First-principles data

When a neutral Ni vacancy in TaRhNi4 [F-43m] (24-atom cell, from the pure elements) is calculated with MACE-MPA-0 (machine-learned potential), the formation energy is 1.33 eV. When a neutral Ge-site vacancy (site 4 of 9) in Sn3Ge9Si2 [P1] (28 atoms per supercell, pure elements as reference) is calculated with PET-MAD-S 1.6 (machine-learned potential), the formation energy is 2.14 eV. We ran PBEsol on a neutral Sb vacancy (site 2 of 2) in In5AsSb4 [Cm] (30-atom cell, from the pure elements) and found that its formation energy is 2.25 eV. When a neutral Hf-site vacancy in HfSnO4 [I-4m2] (30 atoms per supercell, pure elements as reference) is calculated with HSE06 (remark: doubtful: it includes the strain energy of another functional's geometry), the formation energy is 19.80 eV. We ran SevenNet-l3i5 (machine-learned potential) on a neutral Ti vacancy (site 1 of 3) in Rb2Ti6O13 [C2/m] (42-atom cell, from the pure elements) and found that its formation energy is 12.20 eV. We ran r2SCAN on a neutral Os-site vacancy in caesium hexachloroosmate [Fm-3m] (36 atoms per supercell, pure elements as reference) and found that its formation energy is 4.87 eV. We ran PET-OMAD-S (machine-learned potential) on a neutral H interstitial in Cd2Zn3STe4 [Cm] (40-atom cell, from the pure elements) and found that its formation energy is 0.45 eV. When a neutral Ti-site vacancy in TiMo2Si2C5 [R3m] (40 atoms per supercell, pure elements as reference) is calculated with r2SCAN, the formation energy is 5.24 eV. We ran r²SCAN+D4 on a neutral Ga-on-As antisite defect (site 4 of 4) in ordered Ga0.75Al0.25As [P2_1] (64 atoms per supercell, pure elements as reference) (remark: doubtful: it includes the strain energy of another functional's geometry) and found that its formation energy is 1.57 eV. When a neutral Mo vacancy (site 2 of 3) in VMo3Ga2C2 [P3m1] (32-atom cell, from the pure elements) is calculated with PET-OMat-S (machine-learned potential), the formation energy is 1.16 eV. We ran HSE06 on a neutral Zr vacancy in ZrGa2Al [I-4m2] (36-atom cell, from the pure elements) (remark: doubtful: it includes the strain energy of another functional's geometry) and found that its formation energy is 3.21 eV. When a neutral native Se interstitial in MgSc5Se6 [C2/m] (36 atoms per supercell, pure elements as reference) is calculated with PBEsol, the formation energy is 2.29 eV. We ran r²SCAN+rVV10 on a neutral Cd vacancy (site 1 of 7) in Cd7HgSe7Te [Cm] (32-atom cell, from the pure elements) (remark: doubtful: it includes the strain energy of another functional's geometry) and found that its formation energy is 3.33 eV. We ran BEEF-vdW on a neutral Cu-site vacancy in Ba2AuCu [Pmc2_1] (32 atoms per supercell, pure elements as reference) (remark: doubtful: it includes the strain energy of another functional's geometry) and found that its formation energy is 0.24 eV. When a neutral Ti-on-Sc antisite defect in ScTiMn4 [F-43m] (24 atoms per supercell, pure elements as reference) is calculated with r²SCAN+rVV10 (remark: doubtful), the formation energy is -0.57 eV. When a neutral O vacancy in V3O5 [P-1] (site 2i at 0.27 0.83 0.55, O-rich) is calculated with r²SCAN+U, the formation energy is 5.11 eV. When a neutral Sb-site vacancy in ordered AlAs0.8Sb0.2 [Cm] (50 atoms per supercell, pure elements as reference) is calculated with HSE06 (remark: doubtful: it includes the strain energy of another functional's geometry), the formation energy is 3.27 eV. We ran HSE06 on a neutral Pd-on-Cu antisite defect in ScPdCuSn [F-43m] (32 atoms per supercell, pure elements as reference) (remark: doubtful: it includes the strain energy of another functional's geometry) and found that its formation energy is -1.10 eV. We ran PBEsol on a neutral N-site vacancy (next to 6 Ta) in TaNbN [P-3m1] (24 atoms per supercell, pure elements as reference) and found that its formation energy is 3.16 eV. When a neutral Rh vacancy (site 1 of 2) in VWRh6 [P-6m2] (24-atom cell, from the pure elements) is calculated with PBEsol, the formation energy is 2.80 eV. When a neutral Ru-on-Pt antisite defect in WRu2Pt [P4/mmm] (32 atoms per supercell, pure elements as reference) is calculated with r²SCAN-L (remark: doubtful: it includes the strain energy of another functional's geometry), the formation energy is 0.39 eV. We ran r2SCAN on a neutral Cu-site vacancy in Zr5CuSn3 [P6_3/mcm] (at the Cu-rich extreme) and found that its formation energy is 0.47 eV. When a neutral Ag-on-Te antisite defect (4-fold site) in ScAgTe2 [R3m] (28 atoms per supercell, pure elements as reference) is calculated with r2SCAN, the formation energy is 3.44 eV. When a neutral Y vacancy in YTlSeTe [R3m] (28-atom cell, from the pure elements) is calculated with r²SCAN+SOC (remark: doubtful: it includes the strain energy of another functional's geometry), the formation energy is 6.88 eV.